a V4Sc2AgKO14(010) slab (space group Pc, #7) (slab: large) was studied in the study of adsorption in HSE06 (starting from r2SCAN's structures), where its adsorption energy of OH by HSE06 equals 1.45 eV.